## TmP5 (thulium pentaphosphide) (P21/m, monoclinic)
r2SCAN+rVV10 results
unit cell volume: 235.7 Å³
number of atoms in the cell: 12
volume per atom: 19.64 Å³

## BaCoC2O6 (R-3m, rhombohedral)
MACE-MPA-0 (machine-learned potential) results
unit cell volume (hexagonal axes): 384.8 Å³
number of atoms in the cell: 30

## potassium lutetium selenide (KLuSe2) (R-3m, rhombohedral)
r²SCAN results
unit-cell volume (hexagonal axes): 334.3 Å³
number of atoms in the cell: 12

## silver copper silicide (Ag4CuSi) (P4/mmm, tetragonal)
AM05 results
unit cell volume (Z = 1): 104.7 Å³